r2SCAN+U gives Mg2Ta2VO8 (C2/c) (at 600 K) a median mean free path Λ of thermal energy carriers of 20 nm, a median v_g of heat-carrying phonons of 2.8 km/s and a thermal-conductivity-weighted median phonon lifetime of 6.8 ps.
r²SCAN gives Fr3(B12H12)Cl (R-3m) a convex hull distance ΔE_hull of 0.0 meV/atom, a ρ of 3.66 g/cm^3 and a formation energy per atom including spin-orbit coupling of -0.548 eV per atom.
HSE06 gives Ge on Al's site next to Li on Al's site in wurtzite AlN (P63mc) a (+1/0) thermodynamic transition level above the valence band edge of 0.65 eV, a (+1/0) thermodynamic transition level below the conduction band edge of 4.95 eV, a (0/−1) thermodynamic transition level above the valence band edge of 1.35 eV and a (0/−1) thermodynamic transition level below the conduction band edge of 4.25 eV.
r²SCAN predicts that Nb14WPt (Cmmm) has a V_zz at the W nucleus of 29.7 ×10²¹ V/m².
r²SCAN gives Mn3FeCo4 (P4/mmm) a CIELAB lightness L* of 77, a b* (CIELAB color) of -2 and a CIELAB chroma C* of 2.
MACE-MPA-0+D3(BJ) (machine-learned potential) predicts that CaSiP2O8 (C2/c) has a formation energy from the elements of -2.81 eV per atom.
HSEsol gives PrAuPb (P63mc) a calculated band gap E_g of 0.00 eV.
r²SCAN predicts that Co2ZnGe2 (P-3m1) has a ρ of 8.27 g/cm^3, a cohesive energy of the solid of 3.75 eV per atom and an electronic DOS g(E_F) of 0.572 per eV per atom.
r²SCAN gives BaSn2 (P-3m1) an average Bader charge of Ba of 1.24 e and an average Bader charge of Sn of -0.62 e.
r²SCAN gives FePd6In (P4/mmm) an incompressibility of 171 GPa.
r2SCAN+U gives Cs2PuO2Cl4 (C2/m) a V_zz at the Cs nucleus of -2.59 ×10²¹ V/m², an electric field gradient asymmetry η at the cesium nucleus of 0.32, a Cs quadrupolar coupling magnitude of 0.215 MHz, a Cs NQR frequency ν_NQR (highest line) of 0.046 MHz, a V_zz at the O nucleus of 2.97 ×10²¹ V/m² and an electric field gradient asymmetry η at the oxygen nucleus of 0.07.
r²SCAN predicts that BaTi5N6 (P4/nmm) has an average interband ε_2 from 800 to 2500 nm of 13.9, an average C_abs/V of a small sphere in water (λ = 700–1350 nm) of 11.3 μm² per μm³ and an average C_abs/V of a small sphere in water (λ = 400–700 nm) of 21.6 μm² per μm³.